CoNi3 in P63/mmc / r2SCAN / shear modulus: 80 GPa
HfTa2Nb3 in P4/mmm / r2SCAN / shear modulus: 39.8 GPa / Young's modulus: 110 GPa / Poisson ratio: 0.39 / density: 12.1 g/cm³ / hydrostatic bulk modulus: 161 GPa / universal anisotropy index: 0.24
CaRuIrAs2 in I-4m2 / r2SCAN / shear modulus: 24.0 GPa / Young's modulus: 65.9 GPa / Poisson ratio: 0.37 / density: 8.54 g/cm³ / hydrostatic bulk modulus: 70.5 GPa / universal anisotropy index: 20
Tl4Ta2S11 in P-1 / r²SCAN+rVV10 / shear modulus: 7.4 GPa / Young's modulus: 20.0 GPa / Poisson ratio: 0.35 / density: 5.88 g/cm³ / hydrostatic bulk modulus: 22.3 GPa / universal anisotropy index: 3.2